{"formula": "NiPt6Cu", "sg": "P4/mmm", "xc": "r2SCAN", "unit cell volume [Å³]": 115.0, "number of formula units Z": 1}
{"formula": "La9Ni2Sn3", "sg": "P-3m1", "xc": "PBEsol", "unit cell volume (14 atoms) [Å³]": 410.1}
{"formula": "silicon carbide (SiC)", "sg": "P42/mnm, no. 136", "xc": "WC", "unit cell volume [Å³]": 86.62, "number of atoms in the cell": 8, "volume per atom [Å³]": 10.83}
{"formula": "DyCuGe", "sg": "P63mc, no. 186", "xc": "PBE0", "unit cell volume [Å³]": 112.9, "number of formula units Z": 2}
{"formula": "Cu2AgC3N3S3", "sg": "Cm, no. 8", "xc": "r2SCAN-L", "unit cell volume [Å³]": 451.0, "number of atoms in the cell": 24}
{"formula": "indium sulfide (In2S3)", "sg": "I41/amd, no. 141", "xc": "r2SCAN", "unit cell volume (80 atoms) [Å³]": 1925}
{"formula": "TaMoS3Se", "sg": "P3m1, no. 156", "xc": "PBE+D3(BJ)", "unit cell volume [Å³]": 111.8, "number of atoms in the cell": 6}
{"formula": "ordered K0.75Na0.25Cl", "sg": "Cmmm, no. 65", "xc": "optB88-vdW", "unit cell volume (16 atoms) [Å³]": 455.6}
{"formula": "CaMgScWO6", "sg": "Cm, no. 8", "xc": "r2SCAN+D3(BJ)", "unit cell volume [Å³]": 229.1, "number of formula units Z": 2, "volume per atom [Å³]": 11.46}
{"formula": "Rb2MnClF4", "sg": "P4/mmm", "xc": "r2SCAN+U", "unit cell volume (8 atoms) [Å³]": 197.1}
{"formula": "AgGe4Te5", "sg": "I4/mmm, no. 139", "xc": "r2SCAN", "unit cell volume (Z = 2) [Å³]": 520.2}
{"formula": "ZrSi2O6", "sg": "C222, no. 21", "xc": "PBEsol", "unit cell volume (Z = 2) [Å³]": 308.7}